Simulation summary

1. P6<sub>3</sub>/mmc Na<sub>3</sub>P(10-11) on a Pca2<sub>1</sub> HfO<sub>2</sub>(100) substrate: r²SCAN+rVV10 work of separation 0.73 J/m², shortest distance across 2.31 Å, interface dipole -1.70 eV
2. Fm-3m Ag(110) on a Cmce FeSi<sub>2</sub>(110) substrate, fit 3: r²SCAN+rVV10 (remark: this method failed a lab check: work of separation) work of separation 2.20 J/m²
3. Pm-3m ScRh<sub>3</sub>(100) on a Fm-3m ThP(100) substrate, fit 2: r²SCAN+rVV10 work of separation 3.64 J/m², shortest distance across 2.28 Å, contact potential 2.07 eV
4. Pm-3m ScF3(110) on P42/mnm ZnF2(100): r²SCAN+rVV10 work of separation 1.13 J/m², shortest distance across 1.91 Å, interface dipole 0.80 eV